DFT results

Calculations on an ultrathin sheet of TaSTe (parallel-stacked bilayer, S on top of S) with DFT (LDA) yield an average DOS within approximately ±0.2 eV of the Fermi level of 0.653 states/eV per atom.

Calculations on Nb3Sb [Pm-3n] (at 6 GPa) with revPBE (remark: doubtful) yield an average DOS within approximately ±0.2 eV of the Fermi level of 0.459 states/eV per atom.

Calculations on BaRh2P2 [I4/mmm] with DFT-r2SCAN yield an average DOS within approximately ±0.2 eV of the Fermi level of 0.647 states/eV per atom, a ħω_p (directional average) of 4.234 eV, a Drude plasma frequency for light polarized in the basal plane of 4.464 eV, a Drude plasma energy ħω_p along the c axis of 3.732 eV, a ⟨ρλ⟩ (orientational average) of 13.74 10⁻¹⁶ Ω m² and a (ρλ)_ab of 12.29 10⁻¹⁶ Ω m².

With vdW-DF-cx, we obtain for VSSe [P6̄m2] (AFM, alternating (0001) planes) an average DOS within approximately ±0.2 eV of the Fermi level of 0.622 states/eV per atom, a spin polarization near the Fermi level of 29.01 %, a largest local spin magnetic moment μ_spin of 0.734 μB and a ΔE with respect to the FM-initialized state of 3.20 meV per V atom.

Calculations on HfTi₃Al₂C₂ [P3m1] with DFT-r2SCAN yield an average DOS within approximately ±0.2 eV of the Fermi level of 0.327 states/eV per atom, a Voigt–Reuss–Hill shear modulus of 119.0 GPa, a polycrystalline Young's modulus (Hill) of 279.9 GPa, a single-crystal elastic constant C11 of 313.9 GPa, a single-crystal elastic constant C12 of 64.24 GPa and a single-crystal elastic constant C13 of 64.76 GPa.

With DFT (LDA), we obtain for HfWCN [P3m1] an average DOS within approximately ±0.2 eV of the Fermi level of 0.360 states/eV per atom and a ⟨vF⟩ of 3.687 10⁵ m/s.

Calculations on HfMoCN [P3m1] with DFT (LDA) yield an average DOS within approximately ±0.2 eV of the Fermi level of 0.363 states/eV per atom and a ⟨vF⟩ of 3.539 10⁵ m/s.

With PW91, we obtain for Co₆PtPd [P4/mmm] an average DOS within approximately ±0.2 eV of the Fermi level of 1.126 states/eV per atom, a spin polarization near the Fermi level of -71.95 % and a largest local spin magnetic moment μ_spin of 1.796 μB.

With PBE+D3(BJ), we obtain for ZnSe [Fm3̄m] (remark: doubtful) an average DOS within approximately ±0.2 eV of the Fermi level of 0.268 states/eV per atom.

Calculations on AuCuSn₂ [P3̄m1] with RPBE yield an average DOS within approximately ±0.2 eV of the Fermi level of 0.319 states/eV per atom and a ⟨vF⟩ of 11.37 10⁵ m/s.

With DFT (LDA), we obtain for HfZrN₂ [P6̄m2] an average DOS within approximately ±0.2 eV of the Fermi level of 0.256 states/eV per atom.

Calculations on CsCl-type LiHg [Pm-3m] with DFT (LDA) yield an average DOS within approximately ±0.2 eV of the Fermi level of 0.295 states/eV per atom and a ⟨vF⟩ of 11.85 10⁵ m/s.

Calculations on an ultrathin sheet of Hf₂VSe₆ with PW91 yield an average DOS within approximately ±0.2 eV of the Fermi level of 0.527 states/eV per atom, a spin polarization near the Fermi level of 83.15 % and a largest local spin magnetic moment μ_spin of 1.212 μB.

Calculations on A15 Ta₃Au [Pm3̄n] with r²SCAN+SOC yield an average DOS within approximately ±0.2 eV of the Fermi level of 1.276 states/eV per atom.

Calculations on the (001) surface plane of TiNiSi₂ [Pmmn] (4.8 Å thick layer) with DFT-PBEsol yield an average DOS within approximately ±0.2 eV of the Fermi level of 0.580 states/eV per atom.

Calculations on CaGe2 [I4/mmm] with DFT-PBEsol yield an average DOS within approximately ±0.2 eV of the Fermi level of 0.489 states/eV per atom and a ⟨vF⟩ of 5.915 10⁵ m/s.

With PW91, we obtain for TiCoCu2 [P4mm] (remark: doubtful) an average DOS within approximately ±0.2 eV of the Fermi level of 0.566 states/eV per atom.

With AM05, we obtain for AlNbC [R3m] an average DOS within approximately ±0.2 eV of the Fermi level of 0.203 states/eV per atom and a ⟨vF⟩ of 5.623 10⁵ m/s.

With DFT-PBEsol, we obtain for NaSb [Fm3̄m] an average DOS within approximately ±0.2 eV of the Fermi level of 1.060 states/eV per atom, a ⟨vF⟩ of 5.238 10⁵ m/s and a ΔE (vs. P21/c phase) of 586.7 meV atom⁻¹.

Calculations on Cu3Au-type Pt₃Sn (at 8 GPa) with DFT-PBEsol yield an average DOS within approximately ±0.2 eV of the Fermi level of 0.289 states/eV per atom, a ⟨vF⟩ of 3.232 10⁵ m/s, a ħω_p (directional average) of 2.473 eV and a ⟨ρλ⟩ (orientational average) of 29.07 10⁻¹⁶ Ω m².

With DFT (LDA), we obtain for alpha-Hf (at 3 GPa) an average DOS within approximately ±0.2 eV of the Fermi level of 0.799 states/eV per atom and a ⟨vF⟩ of 3.404 10⁵ m/s.

With DFT-r2SCAN, we obtain for ThRu₂Ge₂ [I4/mmm] an average DOS within approximately ±0.2 eV of the Fermi level of 0.442 states/eV per atom.

With DFT-PBEsol, we obtain for fluorite-type AuGa₂ an average DOS within approximately ±0.2 eV of the Fermi level of 0.308 states/eV per atom, a ⟨vF⟩ of 11.17 10⁵ m/s, a ħω_p (directional average) of 7.619 eV and a ⟨ρλ⟩ (orientational average) of 10.28 10⁻¹⁶ Ω m².

Calculations on RhIrAgCu [P3m1] with DFT-r2SCAN yield an average DOS within approximately ±0.2 eV of the Fermi level of 0.873 states/eV per atom, a ⟨vF⟩ of 4.021 10⁵ m/s, a Voigt–Reuss–Hill shear modulus of 74.85 GPa, a polycrystalline Young's modulus (Hill) of 199.7 GPa, a single-crystal elastic constant C11 of 363.2 GPa and a single-crystal elastic constant C12 of 156.9 GPa.